When the (10-4) surface of Cu6Ga6Te5Se7 (P1) is calculated with r2SCAN+rVV10, the surface energy is 0.57 J/m2.
When ZnNiGeO4 (P4122) is calculated with r2SCAN+U, the net magnetic moment is 0.00 μB/atom.
We ran r2SCAN+rVV10 on AlWO4(20-1) [C2/m] with a BaZrO3(110) [Pm-3m] overlayer and found that its work of separation is 0.83 J/m², its shortest distance across is 1.81 Å and its interface dipole is -0.63 eV.
When ZnLuAlS4 (I-4) is calculated with DFT (PBEsol), the shear modulus (Hill average) is 11.76 GPa, the Young's modulus (Hill average) is 31.13 GPa, the elastic constant C11 is 109.2 GPa, the elastic constant C12 is 27.98 GPa and the elastic constant C13 is 24.09 GPa.